Computed values

compound	symmetry	method	unit cell volume [Å³]	number of formula units Z	volume per atom [Å³]
Mg₃BeN₂O	P4/mmm	LAK	71.43	1	10.20